DFT (r2SCAN) predicts that CoNbP (space group Pnma) has a cell volume (12 atoms) of 151.1 Å³.
DFT (r2SCAN) predicts that V-phase Al₅Cu₆Mg₂ has a cell volume of 550.3 Å³, a number of formula units Z of 3 and a volume per atom of 14.11 Å³.
r²SCAN+rVV10 predicts that BiLi₂KCl₆ (space group R3̄) has a cell volume (hexagonal axes, 30 atoms) of 831.6 Å³.
DFT (r2SCAN) predicts that Sc₃YO₆ (space group P2₁/m) has a cell volume (Z = 2) of 230.2 Å³.
DFT (r2SCAN) predicts that rhombohedral Al₄C₃ (space group R3̄m) has a cell volume (hexagonal axes, Z = 3) of 240.7 Å³.
DFT (r2SCAN) gives Ga₅Ti₃Ba (space group Pmma) a cell volume of 1432 Å³, a number of formula units Z of 8 and a volume per atom of 19.89 Å³.
DFT (PBEsol) predicts that Lu₂Ba₃O₆ (space group I4/mmm) has a cell volume of 386.4 Å³ and a number of formula units Z of 2.
SevenNet-0 (machine-learned potential) predicts that YLuSc2In2O (space group Cmcm) has a cell volume of 634.1 Å³ and a number of formula units Z of 4.
hybrid DFT (HSE06) gives MgSrBa₂Te₄ (space group P2/m) a cell volume (Z = 1) of 299.5 Å³ and a volume per atom of 37.44 Å³.
PET-OMAD-S (machine-learned potential) predicts that Al₃BP₄ (space group P4̄m2) has a cell volume of 144.1 Å³ and a number of formula units Z of 1.
PET-OMAD-S+D3(BJ) (machine-learned potential) predicts that ordered GaTe₀.₆₂₅Se₀.₁₂₅S₀.₂₅ (space group Pm) has a cell volume of 408.5 Å³ and a number of atoms in the cell of 16.
DFT (r2SCAN) predicts that RuMg₂Dy (space group Pnma) has a cell volume (16 atoms) of 335.7 Å³.